Simulation summary

formula & symmetry & method & remark & result \\
\hline
SnHfO3 & R-3c & PBEsol & - & cell volume (hexagonal axes, 30 atoms) 404.8 Å³; volume per atom 13.49 Å³ \\
Cs2NaInF6 & Fm-3m & r²SCAN & - & cell volume 701.2 Å³; number of atoms in the cell 40 \\
Pt2SSe & P-6m2 & PBEsol & - & cell volume 69.15 Å³; number of atoms in the cell 4; volume per atom 17.29 Å³ \\
monazite-type SrCrO4 & - & vdW-DF3-opt2 & - & cell volume 340.3 Å³; number of formula units Z 4 \\
CdZnTe2 & P3m1 & LDA & - & cell volume 118.3 Å³; number of atoms in the cell 4 \\
CaGa2As2 & P63/mmc & r²SCAN & - & cell volume 228.9 Å³; number of atoms in the cell 10; volume per atom 22.89 Å³ \\
Ba2SnBi5 & I4mm & PET-OMat-S (machine-learned potential) & - & cell volume (16 atoms) 566.1 Å³ \\
Ba2PtH4 & Pbcm & r²SCAN & - & cell volume 516.0 Å³; number of formula units Z 4 \\
RuBi2 & C2/m & r²SCAN & - & cell volume 312.5 Å³; number of formula units Z 4 \\
rocksalt HfN & - & PBE & - & cell volume 94.47 Å³; number of atoms in the cell 8; volume per atom 11.81 Å³ \\
Ir2Ag5 & C2/m & PET-OMat-S (machine-learned potential) & - & cell volume (Z = 2) 238.7 Å³ \\
InGaB2N4 & P3m1 & PET-OMAD-S (machine-learned potential) & - & cell volume 75.75 Å³; number of formula units Z 1 \\
LaAgOS & P3m1 & PET-OMat-S (machine-learned potential) & - & cell volume 89.23 Å³; number of atoms in the cell 4 \\
TlLuOS & R-3m & r2SCAN+rVV10 & - & cell volume (hexagonal axes) 486.7 Å³; number of formula units Z 6 \\
Mn12Ge2SnSi & Fm-3 & r2SCAN+rVV10 & - & cell volume 957.7 Å³; number of formula units Z 4 \\
RbZnNiF6 & Imma & PBE+U & - & cell volume 556.6 Å³; number of formula units Z 4 \\
CsNa2WBr8 & P-1 & r2SCAN+U+rVV10 & - & cell volume 415.3 Å³; number of atoms in the cell 12 \\
In2GeSe & I-42d & PBEsol & - & cell volume (Z = 4) 468.8 Å³ \\
Zr4V2W3Re3 & R-3m & r²SCAN & - & cell volume (hexagonal axes, 36 atoms) 631.8 Å³ \\
Sb2Se3 & C2/m & r2SCAN+D3(BJ) & - & cell volume 562.2 Å³; number of atoms in the cell 20; volume per atom 28.11 Å³ \\
FeB2 & P6/mmm & PET-OMat-S (machine-learned potential) & - & cell volume 21.85 Å³; number of formula units Z 1 \\
HfFeCoH3 & C2 & PBEsol & - & cell volume (Z = 4) 190.1 Å³ \\
YCo2Ga2 & I4/mmm & r²SCAN & - & cell volume (10 atoms) 158.7 Å³ \\
Li2ZnIn2Se4S & Cm & HSE12s+SOC & - & cell volume (20 atoms) 495.6 Å³; volume per atom 24.78 Å³ \\
Fe6Co5Pt & Pmmm & EAM (force field) & - & cell volume (Z = 1) 137.0 Å³ \\
LaMn2N2 & I4/mmm & r²SCAN & - & cell volume 131.1 Å³; number of atoms in the cell 10 \\
YCoAl4 & Cmcm & PBEsol & - & cell volume (24 atoms) 402.8 Å³; volume per atom 16.78 Å³ \\
SrBaRhO4 & I4mm & PET-OMat-S (machine-learned potential) & - & cell volume 209.0 Å³; number of formula units Z 2 \\
matlockite-type BaFBr & P4/nmm & optB88-vdW & - & cell volume 156.2 Å³; number of atoms in the cell 6 \\
CoRhAg14 & Cmmm & PBEsol & - & cell volume 515.1 Å³; number of formula units Z 2 \\
C10H10I4N2Zn & P21/c & r2SCAN+D3(BJ)-ATM & - & cell volume (108 atoms) 1721 Å³ \\
TiMoSi2 & Pmn21 & PET-MAD-S 1.6 (machine-learned potential) & doubtful: it relaxed to a cell whose proportions differ from the given one's by over 8% & cell volume (Z = 2) 114.4 Å³; volume per atom 14.30 Å³ \\